* Mg3Sb2 (P-3m1): PBEsol cell volume 131.0 Å³, number of formula units Z 1, volume per atom 26.21 Å³
* PtTiSr2O6 (I4/m): MACE-MPA-0 (machine-learned potential) conventional cell volume (20 atoms) 251.1 Å³
* Ga2Ag2La (I4/mmm): HSE06 unit cell volume (Z = 2) 213.4 Å³
* Rb3SnF7 (Cm): r²SCAN unit cell volume 419.1 Å³, number of formula units Z 2
* monoclinic Ga2S3 (Cc): rev-vdW-DF2 conventional cell volume 435.2 Å³, number of atoms in the cell 20
* KCs3Po2O6 (P-3m1): r2SCAN+rVV10 volume of the conventional unit cell 297.1 Å³, number of formula units Z 1, volume per atom 24.76 Å³
* Sn3GeTe4 (Pm-3m): SCAN+rVV10 volume of the conventional unit cell 239.9 Å³, number of formula units Z 1, volume per atom 29.98 Å³
* MoVTa (P4/nmm): r2SCAN+SOC volume of the unit cell (6 atoms) 93.70 Å³
* rock-salt SnTe: PBE cell volume V (Z = 4) 261.6 Å³, volume per atom 32.70 Å³
* CoNiCu2 (P4/mmm): PET-OMat-S (machine-learned potential) cell volume V 45.36 Å³, number of atoms in the cell 4
* AlClIBr (P1): rVV10 cell volume V 232.9 Å³, number of formula units Z 2, volume per atom 29.11 Å³
* SnBaSb2S6 (P21/m): r²SCAN volume of the conventional unit cell 490.8 Å³, number of formula units Z 2